tetragonal Ti2CN (P4/mmm), dilute limit of Cu doping
functional: r2SCAN meta-GGA
solution energy of Cu relative to its pure element: 2.97 eV
copper solution energy E_sol at saturation: 2.97 eV
volume change per Cu solute atom: 8.8 Å^3
excess of the dissolution enthalpy at saturation over its element-referenced value: 0.00 eV

Ta2W4Mo3 (I4mm), dilute Cu solute
functional: r2SCAN meta-GGA
solution energy of Cu relative to its pure element: 1.49 eV
copper solution energy E_sol at saturation: 1.49 eV
volume change per Cu solute atom: -3.1 Å^3
excess of the dissolution enthalpy at saturation over its element-referenced value: 0.00 eV

orthorhombic FeCoB2 (Pmc21), dilute limit of Cu doping
functional: r2SCAN meta-GGA
solution energy of Cu relative to its pure element: 0.40 eV
copper solution energy E_sol at saturation: 0.40 eV
volume change per Cu solute atom: 1.5 Å^3
excess of the dissolution enthalpy at saturation over its element-referenced value: 0.00 eV

rhombohedral ZrTa2C2 (R-3m), dilute limit of Cu doping
functional: r2SCAN meta-GGA
solution energy of Cu relative to its pure element: 3.05 eV
copper solution energy E_sol at saturation: 3.13 eV
volume change per Cu solute atom: 9.6 Å^3
excess of the dissolution enthalpy at saturation over its element-referenced value: 0.08 eV

orthorhombic ReOs2 (Cmcm), dilute limit of Cu doping
functional: r2SCAN meta-GGA
solution energy of Cu relative to its pure element: 0.97 eV
copper solution energy E_sol at saturation: 0.97 eV
volume change per Cu solute atom: -1.7 Å^3
excess of the dissolution enthalpy at saturation over its element-referenced value: 0.00 eV

hexagonal Ta2WC3 (P63mc), dilute limit of Cu doping
functional: r2SCAN meta-GGA
solution energy of Cu relative to its pure element: 2.99 eV
copper solution energy E_sol at saturation: 2.99 eV
volume change per Cu solute atom: -1.7 Å^3
excess of the dissolution enthalpy at saturation over its element-referenced value: 0.00 eV